First-principles data

r2SCANh run on O16Ti7Zr (P1) finished: conventional cell volume = 262.6 Å³, number of formula units Z = 1, volume per atom = 10.94 Å³
PBE+U run on pyrite-type manganese ditelluride finished: unit cell volume = 353.2 Å³, number of atoms in the cell = 12
r2SCAN+rVV10 run on Br3CCaGd2 (I4_122) finished: cell volume V = 1378 Å³, number of atoms in the cell = 56
r2SCAN run on Bi2MnO6 (P312) finished: cell volume = 119.3 Å³, number of formula units Z = 1
HSE06 run on F5K2NaOTi (I4mm) finished: cell volume = 294.6 Å³, number of atoms in the cell = 20, volume per atom = 14.73 Å³
r2SCAN run on ordered In0.6Al0.4P (R3m) finished: unit cell volume (hexagonal axes) = 706.3 Å³, number of atoms in the cell = 30
MACE-MPA-0 (machine-learned potential) run on Cu2SiSrTe4 (I222) finished: unit cell volume = 469.8 Å³, number of atoms in the cell = 16, volume per atom = 29.36 Å³
r2SCAN run on Hf2WTiO8 (Immm) finished: volume of the unit cell = 282.5 Å³, number of formula units Z = 2
revTPSS run on Tl4PbTe3 (I4/mcm) finished: cell volume (Z = 4) = 1022 Å³
PBEsol run on CLaMo2Si2 (P4/mmm) finished: conventional cell volume (6 atoms) = 96.04 Å³
rVV10 run on NbTe4W (Cm) finished: unit cell volume = 326.0 Å³, number of formula units Z = 2
r2SCAN run on SbY2 (I4/mmm) finished: volume of the unit cell (Z = 4) = 336.5 Å³
MACE-MPA-0 (machine-learned potential) run on Ag6Au2In3Pd (P3m1) finished: unit cell volume (12 atoms) = 226.6 Å³
PET-OMAD-S+D3(BJ) (machine-learned potential) run on Ag4AsK4P3Rb4 (Cm) finished: unit-cell volume = 862.9 Å³, number of formula units Z = 2
PBEsol run on Al4C5W (R-3m) finished: unit-cell volume (hexagonal axes, Z = 3) = 291.3 Å³
PBE run on MnP-type nickel monosilicide (Pnma) finished: cell volume V (Z = 4) = 97.77 Å³
r2SCAN+rVV10 run on B1 holmium nitride finished: unit cell volume = 113.5 Å³, number of atoms in the cell = 8
r2SCAN run on Co4Fe2Si6Y3 (C2/m) finished: unit cell volume (Z = 2) = 439.5 Å³, volume per atom = 14.65 Å³
r2SCAN+rVV10 run on Sc2Se2Te (Immm) finished: volume of the unit cell = 265.5 Å³, number of formula units Z = 2, volume per atom = 26.55 Å³
MACE-MPA-0 (machine-learned potential) run on Au2CoSn4 (C2/m) finished: unit cell volume = 311.2 Å³, number of atoms in the cell = 14
PBE run on Ba2O6TiZr (Fm-3m) finished: cell volume V (40 atoms) = 567.9 Å³
HSE06+D3 run on Cl3F (Cmc2_1) finished: cell volume V (Z = 4) = 458.1 Å³
r2SCAN run on Be2CuScTe4 (Ama2) finished: volume of the conventional unit cell (32 atoms) = 850.7 Å³
HSE06 run on BaIrO6Pt (P312) finished: volume of the unit cell = 137.4 Å³, number of formula units Z = 1